Simulation summary

According to PET-OMAD-S (machine-learned potential), ordered Sr0.5Ca0.5Pb3 (space group No. 123) has a mixing energy relative to SrPb3 and CaPb3 in the Pm-3m structure of -0.519 meV atom⁻¹.